{"compound": "YOF (01-12) (R-3m)/WN (0001) (P-6m2) interface", "method": "r²SCAN+rVV10", "remark": "an idealized interface; this method failed its lab check", "inverse interface capacitance with relaxed ions [m²/F]": -1.1, "added equivalent oxide thickness with relaxed ions [Å]": -0.4}